{"compound": "Sc₂Ti₆N", "space_group": "No. 225", "method": "r2SCAN", "volume per atom [Å3/atom]": 16.9}